First-principles data

[r2SCAN meta-GGA] cubic CaSO4 (calcium sulphate) (No. 216), (110) surface, 9.0 Å film (remark: doubtful: it includes the strain energy of another functional's geometry): γ_surf = 0.43 J/m^2
[r²SCAN+rVV10] ThN2H2 (P21/m), (100) surface: γ_surf = 0.39 J/m^2
[r2SCAN meta-GGA] cubic hafnium(IV) nitride (321) surface (No. 220): γ_surf = 2.10 J/m^2